Zn₂CaN₂ (P-3m1) by AFQMC on cohesion (with the RPA's size correction) → auxiliary-field QMC cohesive energy E_coh 3.40 eV atom⁻¹, ratio of the correlation contribution to the total cohesive energy 56 %
ZnCdO₂ (P-4m2) by AFQMC on cohesion (with the RPA's size correction) → auxiliary-field QMC cohesive energy E_coh 3.40 eV atom⁻¹, ratio of the correlation contribution to the total cohesive energy 46 %